DFT results

Calculations on ZnMg4La5 (P4/mmm) with r²SCAN yield a log-log slope of magnetic moment versus volume of 4.49 and a B of 35.9 GPa.